First-principles data

1. Cu9Sc5Se12 [Pm]: perturbation theory (r2SCAN) electronic permittivity, as AMSET was given it 11.4
2. Na2ZnSn4Ge [Cc], temperature: 600, bands: hse06, carriers: holes, doping: 19: perturbation theory (r2SCAN) electronic permittivity, as AMSET was given it 21.1
3. CsSn2GeSb3 [Pnma], temperature: 900, bands: hse06, carriers: electrons, doping: 19: perturbation theory (r2SCAN) electronic permittivity, as AMSET was given it 13.5
4. CaSb2Te4 [R-3m], temperature: 600, bands: hse06, carriers: holes, doping: 19: perturbation theory (r2SCAN) electronic permittivity, as AMSET was given it 17.2
5. marcasite-type ruthenium ditelluride [Pnnm], temperature: 600, bands: hse06, carriers: electrons, doping: 19: perturbation theory (r2SCAN) electronic permittivity, as AMSET was given it 17.7
6. Ca4SbBr5 [P2/m]: perturbation theory (r2SCAN) electronic permittivity, as AMSET was given it 3.9
7. HgAsP [Pna2_1], temperature: 600, bands: hse06, carriers: holes, doping: 19: perturbation theory (r2SCAN) electronic permittivity, as AMSET was given it 13.0